Computed values

[r²SCAN] Zr3.75Sc1.25Sn3 (space group P63/mcm), random substitutional alloy: energy of mixing = 9.1 meV atom⁻¹, regular-solution coefficient of the mixing energy = 0.077 eV per shared site, calculated density = 6.85 g/cm3, relative volume of mixing ΔV_mix/V_Vegard = -0.3 %
[r²SCAN+U] SrGe0.25V0.75O3 (space group Pm-3m), random substitutional alloy: energy of mixing = -14.7 meV atom⁻¹, regular-solution coefficient of the mixing energy = -0.391 eV per shared site, net spin magnetic moment per atom = 0.15 μB per atom, calculated density = 5.61 g/cm3, relative volume of mixing ΔV_mix/V_Vegard = 0.9 %
[r²SCAN+rVV10] HgTe0.371S0.629 (space group F-43m), random alloy: energy of mixing = 18.2 meV atom⁻¹, regular-solution coefficient of the mixing energy = 0.156 eV per shared site, calculated density = 7.78 g/cm3, relative volume of mixing ΔV_mix/V_Vegard = -0.6 %
[r²SCAN] Sc1.25Y0.75O3 (space group Ia-3), random substitutional alloy: energy of mixing = 29.6 meV atom⁻¹, regular-solution coefficient of the mixing energy = 0.316 eV per shared site, calculated density = 4.37 g/cm3, relative volume of mixing ΔV_mix/V_Vegard = 0.1 %
[r²SCAN+U] Ni0.125Zn0.875WO4 (space group P2/c), random alloy: energy of mixing = 0.2 meV atom⁻¹, regular-solution coefficient of the mixing energy = 0.013 eV per shared site, net spin magnetic moment per atom = 0.00 μB per atom, calculated density = 7.91 g/cm3, relative volume of mixing ΔV_mix/V_Vegard = 0.0 %
[r²SCAN+rVV10] Hg0.371Mg0.629Te (space group F-43m), random alloy: energy of mixing = 10.8 meV atom⁻¹, regular-solution coefficient of the mixing energy = 0.092 eV per shared site, calculated density = 5.33 g/cm3, relative volume of mixing ΔV_mix/V_Vegard = -0.1 %
[r²SCAN] ZrSiS0.25Se0.75 (space group P4/nmm), random alloy: energy of mixing = 6.3 meV atom⁻¹, regular-solution coefficient of the mixing energy = 0.100 eV per shared site, calculated density = 5.63 g/cm3, relative volume of mixing ΔV_mix/V_Vegard = -0.2 %
[r²SCAN] Rh0.254Al0.746 (space group Fm-3m), random substitutional alloy: energy of mixing = -513.3 meV atom⁻¹, regular-solution coefficient of the mixing energy = -2.709 eV per shared site, calculated density = 5.23 g/cm3, relative volume of mixing ΔV_mix/V_Vegard = -4.2 %
[r²SCAN] Ir0.25Pd0.75Ge (space group Pnma), random alloy: energy of mixing = -22.7 meV atom⁻¹, regular-solution coefficient of the mixing energy = -0.242 eV per shared site, calculated density = 10.45 g/cm3, relative volume of mixing ΔV_mix/V_Vegard = -0.5 %
[r²SCAN] Pd0.5Pt1.5Al3 (space group P-3m1), random substitutional alloy: energy of mixing = -0.9 meV atom⁻¹, regular-solution coefficient of the mixing energy = -0.012 eV per shared site, calculated density = 8.90 g/cm3, relative volume of mixing ΔV_mix/V_Vegard = 0.0 %
[r²SCAN] CdSi0.125Ge0.875P2 (space group I-42d), random substitutional alloy: energy of mixing = 0.5 meV atom⁻¹, regular-solution coefficient of the mixing energy = 0.018 eV per shared site, calculated density = 4.49 g/cm3, relative volume of mixing ΔV_mix/V_Vegard = 0.0 %
[r²SCAN+rVV10] Cd0.143Pb0.857Se (space group Fm-3m), random substitutional alloy: energy of mixing = 9.4 meV atom⁻¹, regular-solution coefficient of the mixing energy = 0.153 eV per shared site, calculated density = 8.08 g/cm3, relative volume of mixing ΔV_mix/V_Vegard = 0.2 %
[r²SCAN+U] CaVAlO4 (space group Pnma), random substitutional alloy: energy of mixing = 13.3 meV atom⁻¹, regular-solution coefficient of the mixing energy = 0.187 eV per shared site, calculated density = 4.31 g/cm3, relative volume of mixing ΔV_mix/V_Vegard = 0.2 %
[r²SCAN] PdTe0.75Sb0.25 (space group P63/mmc), random alloy: energy of mixing = -1.6 meV atom⁻¹, regular-solution coefficient of the mixing energy = -0.017 eV per shared site, calculated density = 8.98 g/cm3, relative volume of mixing ΔV_mix/V_Vegard = 0.2 %
[r²SCAN] CoRhMnSn (space group Fm-3m), random substitutional alloy: energy of mixing = -3.9 meV atom⁻¹, regular-solution coefficient of the mixing energy = -0.031 eV per shared site, net spin magnetic moment per atom = 1.29 μB per atom, calculated density = 9.69 g/cm3, relative volume of mixing ΔV_mix/V_Vegard = 1.2 %